formula	case	functional	stabilisation energy of the self-trapped state [eV]	level energy relative to the VBM (E − E_VBM) [eV]	energy cost of the lattice distortion [eV]	migration barrier [eV]
tetragonal erbium pyrogermanate	self-trapped hole	r2SCAN	0.91	2.18	1.27	0.11